We ran r²SCAN on Cu10AgAu [C2/m] and found that its unit cell volume is 299.5 Å³ and its number of atoms in the cell is 24.
When Pb7Si3 [R3m] is calculated with optB86b-vdW, the unit-cell volume (hexagonal axes, 30 atoms) is 1026 Å³.
We ran r²SCAN on tetragonal MnFe4PtNi4 [P4mm] (remark: doubtful) and found that its volume of the conventional unit cell (10 atoms) is 120.2 Å³.
We ran GGA-PBEsol on tetragonal RhNi3CuAl5 [P4mm] and found that its unit-cell volume is 122.6 Å³ and its number of formula units Z is 1.
When tetragonal Mg4ZnSe5 [I-4m2] is calculated with PET-OMat-S (machine-learned potential), the conventional cell volume is 525.8 Å³ and the number of formula units Z is 2.
We ran SevenNet-0 (machine-learned potential) on monoclinic InGa2AlO6 [C2/c] and found that its unit-cell volume (40 atoms) is 457.8 Å³.
We ran optPBE-vdW on Ge3C [P-4m2] and found that its unit cell volume is 70.93 Å³ and its number of formula units Z is 1.
When tetragonal YScGe [P4/nmm] is calculated with HSE, the cell volume V is 139.3 Å³ and the number of atoms in the cell is 6.
When orthorhombic TaAlSn [Imma] is calculated with r2SCAN-L, the unit cell volume is 273.1 Å³, the number of formula units Z is 4 and the volume per atom is 22.76 Å³.
We ran MACE-MPA-0 (machine-learned potential) on triclinic Pb2BiSb3O6S6 [P1] (remark: doubtful: it relaxed to a cell whose proportions differ from the given one's by over 8%) and found that its volume of the unit cell is 380.0 Å³, its number of atoms in the cell is 18 and its volume per atom is 21.11 Å³.
We ran optB88-vdW on cubic TlZnF3 [Pm-3m] and found that its unit-cell volume (Z = 1) is 72.80 Å³.
We ran GGA-PBE on corundum-type In2O3 [R-3c] and found that its unit cell volume (hexagonal axes) is 406.0 Å³ and its number of formula units Z is 6.
We ran r2SCAN+rVV10 on orthorhombic SnAsSe [Pnna] and found that its unit cell volume (24 atoms) is 701.8 Å³.
We ran r2SCAN+rVV10 on trigonal Nb6Sn3C4 [P-31m] and found that its unit cell volume is 392.1 Å³ and its number of formula units Z is 2.
We ran r2SCAN+rVV10 on monoclinic In2GeSe2 [P21/m] and found that its conventional cell volume is 254.4 Å³ and its number of formula units Z is 2.
When SrMgPdSi2 [I-4m2] is calculated with r²SCAN, the unit cell volume (Z = 2) is 197.7 Å³.